Calculated properties

Q: What does r2SCAN meta-GGA give for tetragonal YSc₂Zr₂ in P4/mbm?
A: The imaginary part of the interband dielectric function at 0.5 eV is 38, the imaginary part of the interband dielectric function at 0.75 eV is 36, the imaginary part of the interband dielectric function at 1 eV is 32, the imaginary part of the interband dielectric function at 1.25 eV is 30, the imaginary part of the interband dielectric function at 1.5 eV is 26 and the imaginary part of the interband dielectric function at 2 eV is 24.

Task: estimate the r2SCAN+rVV10 result for monoclinic ordered AlSI₀.₅Br₀.₅ in Cm.
Answer: average Bader charge of Al 2.32 e, average Bader charge of S -1.57 e, average Bader charge of I -0.71 e and average Bader charge of Br -0.79 e

Q: What does r2SCAN meta-GGA give for monoclinic palladium(II) selenate (PdSeO₄) in C2/c?
A: The selenium electric field gradient (Vzz) is 0.84 ×10²¹ V/m² and the EFG asymmetry parameter η at the Se site is 0.69.

Q: What does r2SCAN meta-GGA give for Na3Y(BO3)2 in P21/c?
A: The Fröhlich coupling constant α for electrons is 3.43, the polaron binding energy E_pol (electron) is 188 meV, the polaron effective mass m*p (electron) is 1.2 m₀, the hole Fröhlich coupling constant is 16.3 and the average LO phonon energy is 52 meV.

Q: What does r2SCAN+rVV10 give for triclinic C₁₁H₉FN₂O₅ in P-1?
A: The avg. Bader vol. (C) is 8.5 Å³, the avg. Bader vol. (H) is 4.5 Å³, the avg. Bader vol. (O) is 16.8 Å³, the avg. Bader vol. (N) is 13.0 Å³ and the avg. Bader vol. (F) is 15.9 Å³.

Q: What does r2SCAN meta-GGA give for the (10-1) surface of Sc6SiTe5 in C2/m (ending in Sc over Sc4SiTe5)?
A: The E_vac − EF is 3.5 eV.

Task: estimate the r2SCAN meta-GGA result for rhombohedral Ni₂Pt₃ in R-3m.
Answer: nickel electric field gradient (Vzz) -2.10 ×10²¹ V/m², EFG asymmetry parameter η at the Ni site 0.00, unsigned quadrupole coupling constant (QCC) of Ni 8.22 MHz and highest ν_NQR(Ni) 4.11 MHz

Task: estimate the r2SCAN meta-GGA result for cubic ordered Hf₀.₇₅Ti₀.₂₅C in Pm-3m.
Answer: shear modulus μ 191 GPa, Young's modulus E 456 GPa, Poisson ratio (ν) 0.19, mass density 10.9 g/cm³, B 245 GPa and universal anisotropic index 0.01

Task: estimate the r2SCAN+D3(BJ) result for monoclinic C₆H₄Te₄ in P2₁/c.
Answer: effective mass of electrons 0.88 m₀

Q: What does r2SCAN meta-GGA give for monoclinic Cr₄MnGa in C2/m?
A: The unsigned quadrupole coupling constant (QCC) of Ga is 2.86 MHz and the highest ν_NQR(Ga) is 1.59 MHz.

Q: What does r2SCAN meta-GGA give for tetragonal Rb₂NaCmF₆ in I4/m?
A: The rubidium electric field gradient (Vzz) is -3.32 ×10²¹ V/m², the EFG asymmetry parameter η at the Rb site is 0.00, the unsigned quadrupole coupling constant (QCC) of Rb is 10.7 MHz, the highest ν_NQR(Rb) is 5.37 MHz, the sodium electric field gradient (Vzz) is 0.111 ×10²¹ V/m² and the EFG asymmetry parameter η at the Na site is 0.00.

Task: estimate the r2SCAN with HSE06 band edges result for a N atom occupying an O lattice site in orthorhombic ZnPt₃O₆ in Cmmm (8p site (0.21, 0.37, 0)) (remark: further charges may be stable).
Answer: no. of unpaired e⁻ (charge 0) 1 and no. of unpaired e⁻ (charge -1) 0.00

Q: What does r2SCAN+rVV10 give for monoclinic Na₂Pb₂USe₆ in C2/m?
A: The avg. Bader vol. (Na) is 9.8 Å³, the avg. Bader vol. (Pb) is 25.5 Å³, the avg. Bader vol. (U) is 18.9 Å³ and the avg. Bader vol. (Se) is 36.8 Å³.

Q: What does r2SCAN+rVV10 with HSE06 band edges give for a Sn atom occupying an In lattice site in rhombohedral HgInAsSe in R3m (remark: Its formation energy is below zero at every Fermi level, so either the crystal takes up this defect in bulk, or a competing phase that would limit it isn't listed)?
A: The (+1/0) charge transition level above the VBM is 0.20 eV and the (+1/0) charge transition level below the CBM is 0.00 eV.

Task: estimate the SevenNet-l3i5 (machine-learned potential) result for a neutral Cu vacancy defect (next to 6 Co and 6 Cu) in orthorhombic RuCo₃Cu₂ in Amm2 (36-atom cell, μi = μi(pure element)).
Answer: E_form 1.5 eV

Q: What does HSE06 hybrid DFT give for orthorhombic YInIr₂O₇ in Imma?
A: The mean density of states in a window of roughly ±0.4 eV centred on EF is 0.143 states/eV per atom.